Simulation summary

GGA-PBEsol predicts that cinnabar-type cadmium(II) telluride has a unit cell volume (6 atoms) of 180.3 Å³.

r2SCANh gives LiZnTaO$_4$ (P4$_3$22, No. 95) a cell volume of 307.4 Å³ and a number of formula units Z of 4.

GGA-PBE predicts that BiSb$_3$SeTe$_5$ (Cm, No. 8) has a cell volume (20 atoms) of 688.2 Å³.

GGA-PBEsol predicts that MoPdNi2Ge2 (P4mm) has a cell volume (Z = 1) of 80.31 Å³.

GGA-PBEsol predicts that Mg$_2$STe (P3m1, No. 156) has a unit cell volume of 330.7 Å³ and a number of atoms in the cell of 12.

EAM (force field) gives PdAl (R$\bar{3}$m, No. 166) a cell volume V (hexagonal axes, 6 atoms) of 96.52 Å³ and a volume per atom of 16.09 Å³.

GFN1-xTB (tight binding) predicts that CSi$_3$ (C2/m, No. 12) has a volume of the unit cell of 264.0 Å³, a number of atoms in the cell of 16 and a volume per atom of 16.50 Å³.

GAM gives Cd$_4$STe$_3$ (P3m1, No. 156) a unit cell volume of 284.2 Å³, a number of formula units Z of 1 and a volume per atom of 35.52 Å³.

PET-MAD-S 1.6 (machine-learned potential) predicts that InGaN$_2$ (R$\bar{3}$m, No. 166) has a unit-cell volume (hexagonal axes) of 131.8 Å³ and a number of atoms in the cell of 12.

GGA-PBEsol gives Al4Ga (I4/m) a unit cell volume (10 atoms) of 163.8 Å³.

PBE+U gives Na$_2$CoV$_3$O$_{10}$ (Pm, No. 6) a conventional cell volume (16 atoms) of 217.4 Å³.

HSE predicts that cobaltous oxide (CoO) (R3m, No. 160) has a cell volume V (hexagonal axes, Z = 3) of 71.25 Å³.

r2SCAN+U predicts that Cs$_2$Mn$_2$O(AsO$_4$)$_2$ (R$\bar{3}$m, No. 166) has a volume of the unit cell (hexagonal axes) of 769.0 Å³ and a number of atoms in the cell of 45.

r²SCAN gives CrMnRu4Ga2 (P4/mmm) a unit cell volume of 106.1 Å³, a number of formula units Z of 1 and a volume per atom of 13.26 Å³.

MS1 gives ZrMo$_2$Si$_6$ (C222, No. 21) a volume of the unit cell (Z = 2) of 257.7 Å³ and a volume per atom of 14.32 Å³.

HSE gives sodium monoxide (Na$_2$O) (Fm$\bar{3}$m, No. 225) a unit-cell volume (Z = 4) of 168.1 Å³.

r²SCAN predicts that Os$_2$SiB$_2$ (P6$_3$/mmc, No. 194) has a unit-cell volume of 108.5 Å³, a number of formula units Z of 2 and a volume per atom of 10.85 Å³.

rev-vdW-DF2 predicts that HfSn$_2$PtSe$_8$ (P2/m, No. 10) has a volume of the unit cell of 302.6 Å³ and a number of formula units Z of 1.

r2SCAN+U gives CsCoO$_2$ (P4/nmm, No. 129) a cell volume V (Z = 2) of 139.8 Å³.

GGA-PBEsol predicts that Mo$_4$CoNi$_3$Si$_4$ (Pm, No. 6) has a volume of the conventional unit cell (Z = 1) of 149.0 Å³.

GGA-PBEsol gives Mo$_2$Ga$_5$ (P4/mbm, No. 127) a cell volume (14 atoms) of 221.7 Å³ and a volume per atom of 15.83 Å³.

r²SCAN gives CaScPt$_2$Ga$_2$ (P$\bar{3}$m1, No. 164) a conventional cell volume of 116.0 Å³ and a number of atoms in the cell of 6.

AM05 gives cubic perovskite monostrontium ruthenate a volume of the conventional unit cell (Z = 1) of 59.87 Å³.

optB88-vdW predicts that Ba$_2$PdGeSi$_2$ (Pmm2, No. 25) has a volume of the unit cell of 158.6 Å³ and a number of formula units Z of 1.

PET-OMAD-S (machine-learned potential) gives GeSi$_2$ (Imm2, No. 44) a cell volume V (Z = 4) of 249.5 Å³.

r2SCAN+U+rVV10 predicts that rubidium ferrite (RbFeO$_2$) (Ima2, No. 46) has a cell volume V of 267.7 Å³ and a number of formula units Z of 4.

GFN1-xTB (tight binding) predicts that NiAs-type NbS (P63/mmc) (remark: doubtful: it relaxed to a cell whose proportions differ from the given one's by over 8%) has a unit cell volume of 65.59 Å³ and a number of formula units Z of 2.

Stillinger-Weber (force field) predicts that mercury(II) sulfide (HgS) (P6$_3$mc, No. 186) has a volume of the conventional unit cell (8 atoms) of 201.0 Å³.

r2SCAN+rVV10 gives C$_{12}$H$_{12}$Cu$_2$O$_4$S$_4$ (P2$_1$/c, No. 14) a unit-cell volume of 780.0 Å³ and a number of atoms in the cell of 68.

r2SCAN+rVV10 predicts that PbCr$_2$S$_4$ (P2/m, No. 10) has a conventional cell volume (7 atoms) of 146.0 Å³.

r2SCAN+U+rVV10 gives CuFeBr$_4$ (C222$_1$, No. 20) a unit cell volume of 679.9 Å³ and a number of formula units Z of 4.

r²SCAN gives NiPtCo$_6$ (P4/nmm, No. 129) a unit cell volume of 183.3 Å³ and a number of formula units Z of 2.